Simulation summary

Sc3Ni2Al3 in P-62m
functional: DFT-PBE
volume: 17 Å³/atom

orthorhombic BaMg$_{2}$(BO$_{3}$)$_{2}$ in Fddd, #70
functional: DFT (r2SCAN)
volume: 14 Å³/atom

C3H6PN in P1
functional: r²SCAN+D4
density: 1.18 g/cm³
energy above competing phases: 251 meV/atom

tetragonal Lu$_{2}$InH$_{2}$ in I4/mmm, #139, element: In
functional: r²SCAN, harmonic
lowest optical phonon at Γ (negative if imaginary) by r2SCAN: 106 cm⁻¹
highest phonon at Γ without the LO shift by r2SCAN: 1125 cm⁻¹
lowest phonon among the waves that double the cell (negative if imaginary) by r2SCAN: 52 cm⁻¹
most imaginary phonon (negative, or 0 if there is none) by r2SCAN: 0 cm⁻¹
top of the phonon spectrum by r2SCAN: 1131 cm⁻¹
mean phonon frequency by r2SCAN: 489 cm⁻¹

Ti2Co3Si in R-3m
functional: DFT (r2SCAN)
bulk modulus: 223 GPa

monoclinic ZnBeSe$_{2}$ in Cm, #8
functional: hybrid DFT (HSE06)
formation energy: -0.9 eV/atom

NaCl-type thallium monoiodide
functional: r²SCAN+rVV10
density: 6.55 g/cm³
energy above competing phases: 20 meV/atom
cohesive energy: 2.61 eV/atom
observed: TlI (Cmcm): cohesive energy 425 kJ/mol (heats of formation); TlI (phase not stated): density 7.1 g/cm³ (one of two forms listed, form not named)

elpasolite K$_{2}$NaInF$_{6}$
functional: hybrid DFT (HSE06)
theoretical least direct gap: 7.75 eV

rhombohedral Co$_{3}$SbO$_{6}$ in R3, #146
functional: r²SCAN+U
density: 6.31 g/cm³

cubic SmCd$_{3}$ in Pm$\bar{3}$m, #221
functional: DFT (r2SCAN)
formation energy: -0.3 eV/atom

monoclinic KLiPdS$_{2}$ in C2/m, #12
functional: r²SCAN+rVV10
density: 3.50 g/cm³
energy above competing phases: 94 meV/atom
cohesive energy: 3.63 eV/atom

tetragonal CsAuO in I4/mmm, #139
functional: r²SCAN+rVV10
bulk modulus: 30 GPa